Calculated properties

crystal & symmetry & method & frequency of the strongest IR mode [cm-1] & maximum IR mode intensity [km/mol] & total infrared absorption intensity [km/mol] & ω_LO,max [cm-1] \\
\hline
BaMn₂O₈ & No. 70 & r²SCAN and HSE06 & 435 & 4615 & 7141 & 1150 \\
C4H4O4N2 & P21/c & r²SCAN+rVV10 and r²SCAN & 1345 & 1122 & 4262 & 3229 \\
Gd₃B₂O₆F₃ & No. 15 & r²SCAN and HSE06 & 1295 & 2565 & 9608 & 1402 \\
ilmenite-type magnesium metastannate & - & DFT-r2SCAN & 344 & 947 & 3223 & 693 \\
copper magnesium titanium sulfide (Cu₂MgTiS₄) & No. 121 & DFT-r2SCAN & 413 & 1082 & 3194 & 454 \\
sodium manganese selenide (Na₂Mn₂Se₃) & No. 15 & r²SCAN and HSE06 & 219 & 180 & 1070 & 262 \\
lutetium carbodiimide & No. 167 & DFT-r2SCAN & 2089 & 12969 & 18315 & 2268 \\
potassium lutetium sulfide & No. 166 & DFT-r2SCAN & 184 & 1037 & 1323 & 303 \\
rutile magnesium fluoride & No. 136 & DFT-r2SCAN & 461 & 326 & 804 & 623 \\
yttrium rhodium oxide (Y₃RhO₆) & No. 148 & DFT-r2SCAN & 402 & 1606 & 7841 & 644 \\
dicalcium pyrophosphate & No. 14 & DFT-r2SCAN & 1105 & 913 & 7099 & 1218 \\
SRO & No. 11 & r²SCAN and HSE06 & 430 & 1270 & 3597 & 842 \\